Simulation summary

We ran PET-MAD on the orthorhombic Sc2Pt3Si5(010) surface (Cmc21, orthorhombic) and found that its MLIP molecular adsorption energy of H2S (MLIP-relaxed structures) is -0.57 eV.